formula; symmetry; system; method; remark; result
Zr5InPb3; P63/mcm; -; r2SCAN; -; "nearest neighbours (Zr–In) 2.90 Å; nearest neighbours (Zr–Zr) 3.00 Å; nearest neighbours (Zr–Pb) 3.01 Å"
Mg2PbS3; P-3m1; -; LDA; -; mean electron mass 0.38 electron masses
VAl12(001); Im-3; 7.5 Å thick layer; PBEsol+DMFT; -; "largest lasting moment of a d shell in the paramagnet 0.903 μB; largest instantaneous moment of a d shell 2.124 μB; mass enhancement of the quasiparticles 1.364"
LaBiO3; P21/m; -; r2SCAN; -; volume 17.1 Å³ per atom
double perovskite Cs2NaScF6; -; hole carriers; HSE06 + spin-orbit coupling; The holes are so heavy that they may hop rather than move in bands, which the calculation assumes; "Seebeck coefficient at 600 K (doping 1e+18 per cm³) 869 μV/K; Seebeck coefficient at 600 K (doping 1e+19 per cm³) 671 μV/K; Seebeck coefficient at 600 K (doping 1e+20 per cm³) 472 μV/K; Seebeck coefficient at 600 K (doping 1e+21 per cm³) 276 μV/K"
Ba6AsP2N; P21/c; -; r2SCAN+rVV10; -; "mean Bader charge (Ba) 1.25 e; mean Bader charge (As) -1.83 e; mean Bader charge (P) -1.89 e; mean Bader charge (N) -1.88 e"
ScZr2NbZn8; R3m; -; r2SCAN; -; "elastic constant (C11) 210 GPa; elastic constant (C12) 70.8 GPa; elastic constant (C13) 66.5 GPa; elastic constant (C33) 210 GPa; elastic constant (C44) 67.3 GPa; elastic constant (C14) 0.4 GPa"
TaMnFeGe; F-43m; -; r2SCAN; -; "electron density of states mass 1.1 m_e; effective density of conduction states at 300 K 2.9e+19 per cm³; distance to the next conduction band 0.10 eV; hole mass 0.66 m_e; hole density of states mass 1.3 m_e; effective density of valence states at 300 K 3.8e+19 per cm³"
AgV3O8; C2/m; -; r2SCAN; -; "nearest neighbours (V–O) 1.63 Å; nearest neighbours (Ag–O) 2.18 Å"
Ga6N3P2As; Pm; neutral phosphorus monovacancy (VP) (site 1 of 2), simulation box of 24 atoms; r2SCAN; -; density of states within about 0.4 eV of the Fermi level 0.120 states/eV per atom
Ti2NbC2; C2/c; -; r2SCAN+SOC; -; density of states within about 0.2 eV of the Fermi level 0.471 states/eV per atom
Sr3AsN; Pnma; -; r2SCAN+rVV10; -; "energy above hull 0.0 meV/atom; cohesive energy 3.88 eV/atom; density 4.49 g/cm³"
Hg4Se3Te; P3m1; -; revPBE0; doubtful: the run may have ended in a false, metastable or unconverged electronic or spin state; calculated smallest direct gap 0.577 eV
Zr6TaRh5; Immm; -; r2SCAN; -; "electrons per atom (filled shells, Zr 4d) 2.9; band centre from the Fermi level (filled shells, Zr 4d) -2.66 eV; electrons per atom (filled shells, Ta 5d) 4.3; band centre from the Fermi level (filled shells, Ta 5d) -1.43 eV; electrons per atom (filled shells, Rh 4d) 8.3; band centre from the Fermi level (filled shells, Rh 4d) -3.18 eV"
SrPdCuGe2; I-4m2; -; r2SCAN; -; "superconducting gap 0.33 meV; gap spread 30 %; London penetration depth 46 nm; coherence length 260 nm; Sommerfeld coefficient with phonon enhancement 9.3 mJ/(K² mol of formula units); states of both spins at Fermi level 0.48 per eV per atom"
SnW(PO4)2; C2/m; -; r2SCAN+U; -; sizes of spin moments (with spin-orbit coupling, W) 0.90 μB
Mn4Pd3Au8; P4/mmm; -; r2SCAN; -; "mean Bader charge (Mn) 1.05 e; mean Bader charge (Pd) -0.25 e; mean Bader charge (Au) -0.43 e"
LiAgCaI4; Imma; -; r2SCAN+rVV10; -; "energy above hull 17 meV/atom; cohesive energy 3.07 eV/atom; density 4.52 g/cm³; formation energy with spin-orbit coupling -1.225 eV/atom"
ZnAl5; Cmmm; with the lattice vectors of ZnGa5; vdW-DF3-opt1; -; density of states within about 0.2 eV of the Fermi level 0.402 states/eV per atom
Cu3Ni(OH)6Br2; R-3m; -; r2SCAN+U; -; net moment 0.00 μB per atom
Ru5Sn2Si; I4/mmm; -; PBEsol; doubtful; bulk modulus 220 GPa
EuHgSnS4; Ama2; -; r2SCAN+rVV10 shifted to the HSE06 gap; -; "refractive index at 589 nm (along a) 2.30; refractive index at 589 nm (along b) 2.43; refractive index at 589 nm (along c) 2.83"
V4ZnGaC2; P-6m2; -; r2SCAN; -; "field gradient Vzz (Zn) -6.69 ×10²¹ V/m²; field gradient's asymmetry (Zn) 0.00; quadrupole coupling size (Zn) 19.7 MHz; highest NQR line (Zn) 5.92 MHz; field gradient Vzz (Ga) -13.3 ×10²¹ V/m²; field gradient's asymmetry (Ga) 0.00"
ordered BaIn0.5Ga1.5; Fmmm; -; r2SCAN; -; "colour CIELAB (L*) 63; colour CIELAB (a*) 1; colour CIELAB (b*) -16; colour CIELAB (C*) 16"